Simulation summary

At the DFT-HSE06 level, AlCr2LuO6 (R3, no. 146) shows an elastic constant C44 of 122.0 GPa, a largest spin moment on one atom of 2.623 μB, a Poisson's ratio (Hill average) of 0.285, a longitudinal speed of sound in a polycrystal of 7.434 km/s, a transverse speed of sound in a polycrystal of 4.078 km/s and an elastic Debye temperature of 623.8 K.